Computed values

With r2SCAN, we obtain for SnCd3SSe3 [R3m] (under an applied pressure of 0.5 GPa) a volume of 23 Å³ per atom.

Calculations on In3AlN2As2 [C2] with SevenNet-0 (machine-learned potential) yield a volume of 20 Å³ per atom.

With r2SCAN, we obtain for Ti3InN [Pm-3m] (+1.5% uniaxial strain parallel to [001]) a volume of 15 Å³ per atom.

Calculations on Mn2CoSi3 [P63/mcm] with r2SCAN yield a volume of 12 Å³ per atom.

With r²SCAN+U, we obtain for CuZnNiF6 [P42nm] a volume of 11 Å³ per atom.

Calculations on Fr2WBr6 [Fm-3m] with r²SCAN+U+rVV10 yield a volume of 35 Å³ per atom.

Calculations on NbMo3Fe8 [P3m1] with r2SCAN yield a volume of 13 Å³ per atom.

Calculations on MnPdAs2 [Pmn21] with r2SCAN yield a volume of 17 Å³ per atom.